DFT results

| compound | space group | theory | conventional cell volume [Å³] | number of atoms in the cell | volume per atom [Å³] |
|---|---|---|---|---|---|
| SmPtGa3 | I-4m2 | DFT-PBE | 196.7 | 10 | 19.67 |